Simulation summary

According to vdW-DF-cx, As2Se5Ti in C2, No. 5 has a net magnetic moment of 0.00 μB per formula unit.

According to r2SCAN+U, CoO6SbSr2 in P-1, No. 2 has a net magnetic moment of 0.00 μB per formula unit.

At the HSE06 level, Ga2N4ZnZr in R3m, No. 160 shows a net magnetic moment of 0.00 μB per formula unit.

According to r2SCAN, CuHgSe2 in I-42d, No. 122 has a net magnetic moment of 0.00 μB per formula unit.

At the r2SCAN level, sulfate of potash in P6_3mc, No. 186 shows a net magnetic moment of 0.00 μB per formula unit.

At the PBE level, full-Heusler Co2GaMn shows a net magnetic moment of 4.11 μB per formula unit.

At the r2SCAN level, indium monobismuthide in P4/nmm, No. 129 shows a net magnetic moment of 0.00 μB per formula unit.

At the r2SCAN level, LiGaSe2 in Pna21 shows a net magnetic moment of 0.00 μB per formula unit.

According to PBE, CoFe in P-6m2 (remark: doubtful) has a net magnetic moment of 0.19 μB per formula unit.

At the r2SCAN+rVV10 level, rock salt lead(II) telluride in Fm-3m, No. 225 shows a net magnetic moment of 0.00 μB per formula unit.

At the r2SCAN level, Co3NaSe6 in Cm, No. 8 shows a net magnetic moment of 0.00 μB per formula unit.

According to r2SCAN, Al3CoGd3Si2 in P-62m, No. 189 has a net magnetic moment of 0.00 μB per formula unit.

At the PBE level, ScTa5Pt2 in P-4m2 shows a net magnetic moment of 0.00 μB per formula unit.

According to r2SCAN, KMoP2Se7 in C2, No. 5 has a net magnetic moment of 0.00 μB per formula unit.

At the HSE06 level, LiSe2Sm in R-3m, No. 166 (remark: other calculations of this phase find no net moment) shows a net magnetic moment of 5.00 μB per formula unit.

According to r2SCAN+rVV10, B32 InNa has a net magnetic moment of 0.00 μB per formula unit.

At the r2SCAN level, Ga4HfO24Sr7Ta4 in P1, No. 1 shows a net magnetic moment of 0.00 μB per formula unit.

At the r2SCAN+rVV10 level, In2PdRh in P4/mmm, No. 123 shows a net magnetic moment of 0.00 μB per formula unit.

According to r2SCAN, Fe2RuGa3 in P4/mmm (remark: doubtful: it relaxed to a cell whose proportions differ from the given one's by over 8%; another spin order may be lower) has a net magnetic moment of 4.36 μB per formula unit.

According to LDA, CoRh in P4/mmm has a net magnetic moment of 1.74 μB per formula unit.

According to WC, La2MnO6Ru in Fm-3m, No. 225 (remark: another spin order may be lower) has a net magnetic moment of 3.91 μB per formula unit.

According to r2SCAN, BaTiAs2 in Cccm has a net magnetic moment of 0.00 μB per formula unit.

According to r2SCAN, Ag3F2 in Immm, No. 71 has a net magnetic moment of 0.00 μB per formula unit.

At the r2SCAN level, gold dioxide in P4_2/mnm, No. 136 shows a net magnetic moment of 0.00 μB per formula unit.